monoclinic Ni3 O8 P2 (P21/c) by DFT-r2SCAN -> magnetic moment 0.00 μB/formula unit
Li6MgO4 (Cmcm) by DFT-r2SCAN -> magnetic moment per formula unit 0.00 μB
monoclinic As2 Mn1 O7 (C2) by r²SCAN+U -> magnetic moment 0.00 μB per formula unit
Heusler MnPd2Sb (Fm-3m) by DFT-PBEsol -> magnetic moment 4.25 μB per formula unit
AgCdInS3 (P1) by DFT-r2SCAN -> magnetic moment 0.00 μB per formula unit
orthorhombic Cs2 O4 Tl3 V1 (Ibam) by PBE+U -> total spin moment 0.00 μB/formula unit
La3Mn4Sn4 (Immm) by DFT-PBEsol (remark: not the ground state) -> total magnetic moment 14.45 μB per formula unit
TiO (Pmmn) by DFT-r2SCAN (remark: the magnetic order is undecided) -> magnetic moment 0.00 μB per formula unit
Cu3NiSi4O12 (P2/m) by r²SCAN+U (remark: the magnetic order is undecided) -> total magnetic moment per formula unit 1.0 μB
rhombohedral As2 O3 (R3m) by r²SCAN+rVV10 -> magnetic moment 0.00 μB per formula unit
orthorhombic Hg3 Se4 Tl2 (Pnna) by r²SCAN+rVV10 -> magnetic moment per formula unit 0.00 μB
rhombohedral Cu3 H6 Ir1 (R-3c) by DFT-r2SCAN -> total spin moment 0.00 μB/formula unit
monoclinic Ir1 Ru3 V2 (P2/m) by DFT-r2SCAN -> total magnetic moment 0.00 μB/formula unit
Zr2FeZn (P4/mmm) by DFT (LDA) -> magnetic moment per formula unit 0.53 μB
Nb3In (Pm-3n) by DFT-r2SCAN -> magnetic moment per formula unit 0.00 μB
monoclinic Au2 Cd3 K1 (C2/m) by DFT (LDA) -> total magnetic moment per formula unit 0.00 μB
SrOsO3 (Pnma) by DFT-r2SCAN -> total magnetic moment per formula unit 2.0 μB
tetragonal Bi1 F5 (I4/m) by DFT-HSE06 -> magnetic moment per formula unit 0.00 μB
MgMo2O7 (R-3m) by DFT-r2SCAN -> total magnetic moment per formula unit 0.00 μB
Sb3AsTe2 (C2/c) by r²SCAN+rVV10 -> total spin moment per formula unit 0.00 μB
triclinic Ba2 F12 Ni2 V1 (P-1) by DFT-r2SCAN (remark: another spin order may be lower) -> magnetic moment 2.99 μB per formula unit
MnFeF8 (Imm2) by r²SCAN+U -> total magnetic moment 0.00 μB/formula unit
monoclinic Fe1 Ni2 S4 (C2/m) by r²SCAN+SOC (remark: doubtful; another spin order may be lower) -> total magnetic moment per formula unit 1.88 μB
monoclinic F9 K3 Ti2 (Cm) by r²SCAN+U -> magnetic moment per formula unit 0.00 μB